Calculated properties

r2SCAN+rVV10 run on P (P-3m1) finished: B/G = 1.15, longitudinal elastic wave velocity (vl) = 5.53 km s⁻¹, shear-wave speed cs = 3.51 km s⁻¹, average sound velocity = 3.86 km s⁻¹, Debye temperature = 413 K, theoretical minimum κL = 0.90 W m⁻¹ K⁻¹; vs expt.: P (red): Debye temperature = 800 K (298 K)
DFT-HSE06 run on CaAl2As2O7 (R32), (0001) surface plane, terminated by a half-occupied layer of Ca, with 3 O beneath, from the bulk band edges finished: surface electron affinity = 0.54 eV
DFT-r2SCAN run on YPt5 (Cmmm) finished: interband ε2 at 0.5 eV = 86, interband ε2 at 0.75 eV = 57, interband ε2 at 1 eV = 48, interband ε2 at 1.25 eV = 32, interband ε2 at 1.5 eV = 26, interband ε2 at 2 eV = 23
DFT-r2SCAN run on Sr2Mg3H10 (C2/m) finished: B/G = 1.49, longitudinal elastic wave velocity (vl) = 5.83 km s⁻¹, shear-wave speed cs = 3.47 km s⁻¹, average sound velocity = 3.84 km s⁻¹, Debye temperature = 508 K, theoretical minimum κL = 1.4 W m⁻¹ K⁻¹
DFT-r2SCAN run on Sc2ZnSi (P21/m) finished: D(EF) = 0.73 per eV per atom
r2SCAN with HSE06 band edges run on rhombohedral Ca3SiO5, Ca monovacancy, 9b (0.17, 0.83, 0.78) (remark: The perfect crystal gains by a distortion that a defect or a carrier set off in another calculation, so it is probably unstable at 0 K, and these numbers are for the undistorted form) finished: ZPL energy for electron capture by the -1 charge state = 3.36 eV, dFC (electron capture, initial charge state -1) = 1.32 eV, mean phonon energy of the q → q − 1 electron-capture transition with q = -1 = 54 meV, lower-bound Huang-Rhys factor for capture of an electron by the defect with charge -1 = 24.4, classical electron capture barrier for charge state -1 = 0.78 eV, photoluminescence peak energy for radiative recombination of a conduction-band electron with the defect in charge state -1 = 2.03 eV
DFT-r2SCAN run on Nd2TiVO6 (P21/c) finished: formation energy per atom = -3.40 eV/atom
DFT-r2SCAN run on Na2PtO2 (Immm) finished: B/G = 2.53, longitudinal elastic wave velocity (vl) = 4.24 km s⁻¹, shear-wave speed cs = 2.16 km s⁻¹, average sound velocity = 2.42 km s⁻¹, Debye temperature = 302 K, theoretical minimum κL = 0.84 W m⁻¹ K⁻¹
r2SCAN+rVV10 run on LaAg8Te6 (R-3) finished: shear elastic modulus = 13 GPa, Young's modulus (Y) = 34 GPa
MACE-MPA-0 (machine-learned potential) run on Ni9AuSn2 (P4/mmm) finished: formation energy per atom = -0.08 eV/atom
DFT-r2SCAN run on Ba2Sc2O5 (Pnma) finished: centroid of the Ba-projected phonon DOS = 109 1/cm, centroid of the Sc-projected phonon DOS = 290 1/cm, centroid of the O-projected phonon DOS = 354 1/cm
DFT-r2SCAN run on BaYON (Pca21) finished: second-order elastic constant C11 = 114 GPa, second-order elastic constant C12 = 85.9 GPa, second-order elastic constant C13 = 68.3 GPa, second-order elastic constant C22 = 108 GPa, second-order elastic constant C23 = 63.5 GPa, second-order elastic constant C33 = 64.5 GPa